DFT results

Crystal & Space group & Theory & Result \\
\hline
cubic Ag5Zr & F-43m & PET-OMat-S (machine-learned potential) & cell volume (24 atoms) 452.0 Å³ \\
FeSi-type CoGe & - & PBEsol & cell volume (8 atoms) 95.20 Å³ \\
orthorhombic Cd3SeTe2 & Imm2 & PBE & cell volume (12 atoms) 407.9 Å³ \\
monoclinic AlLiS4Zn2 & Pc & r2SCAN+rVV10 & cell volume (16 atoms) 310.1 Å³ \\
orthorhombic CdMgTe3Zn & Imm2 & PBEsol & cell volume (12 atoms) 380.8 Å³ \\
Au & Fm-3m & EAM (force field) & cell volume 67.92 Å³; number of atoms in the cell 4 \\
orthorhombic HLaSn & Cmcm & r²SCAN & cell volume (12 atoms) 255.2 Å³ \\
InGa3P4 & P3m1 & PBEsol & cell volume 171.0 Å³; number of atoms in the cell 8; volume per atom 21.37 Å³ \\
InHBrI & R3m & LDA & cell volume (hexagonal axes) 264.2 Å³; number of atoms in the cell 12 \\
triclinic CaCu4Mg4Sc & P-1 & HSE06 & cell volume (10 atoms) 203.8 Å³ \\
Al2Se3 & R-3m & PET-OMat-S+D3(BJ) (machine-learned potential) & cell volume (hexagonal axes) 316.9 Å³; number of formula units Z 3 \\
orthorhombic B2NbNi2Ta & Pmc2_1 & PBE & cell volume 132.8 Å³; number of formula units Z 2 \\
monoclinic Be2H7La & C2/m & r²SCAN & cell volume 346.8 Å³; number of atoms in the cell 40 \\
monoclinic Cr2Nb2TiV2 & C2/m & MACE-MPA-0 (machine-learned potential) & cell volume 205.6 Å³; number of atoms in the cell 14 \\
tetragonal AgAl2Co & P4/mmm & PBE & cell volume (4 atoms) 56.80 Å³; volume per atom 14.20 Å³ \\
orthorhombic As5AuIn4 & Imm2 & PBEsol & cell volume 545.9 Å³; number of formula units Z 2 \\
orthorhombic Ga2Rh5Si & Pbam & r²SCAN & cell volume 215.5 Å³; number of formula units Z 2; volume per atom 13.47 Å³ \\
Pb2IrRhN2 & Pmmm & r2SCAN+SOC & cell volume 113.0 Å³; number of formula units Z 1 \\
YNbO4 & P2/c & r2SCAN+D3(BJ) & cell volume (Z = 2) 145.2 Å³; volume per atom 12.10 Å³ \\
Zn2LaBiO6 & R-3 & HSE06 & cell volume (hexagonal axes) 426.4 Å³; number of atoms in the cell 30; volume per atom 14.21 Å³ \\
orthorhombic Fe2MnNi8Pt & Pmm2 & PET-OMat-S (machine-learned potential) & cell volume 138.9 Å³; number of formula units Z 1 \\
RbAu3O2 & P-3m1 & PBE & cell volume 161.6 Å³; number of formula units Z 1; volume per atom 26.94 Å³ \\
cubic NiPSc & F-43m & CHGNet 0.3.0 (machine-learned potential) & cell volume 183.6 Å³; number of atoms in the cell 12 \\
orthorhombic O9Pb3Sn2Zr & Amm2 & r²SCAN & cell volume (Z = 2) 423.8 Å³; volume per atom 14.13 Å³ \\